First-principles data

r2SCAN+rVV10 run on BiGeLa4S2 (P2/m) finished: resistivity × MFP, worst axis = 33.0 ×10⁻¹⁶ Ω m²
r2SCAN run on O3Pb2 (P21/c) finished: average ħω_LO = 44 meV
MS-PBEl run on Mo4Nb3Ta (P4/mmm) finished: electronic DOS in a window of about ±0.2 eV centered on the Fermi energy = 0.629 states/eV per atom
r2SCAN run on CuNiSe2 (P-1) finished: G-modulus = 29 GPa, E-modulus = 76 GPa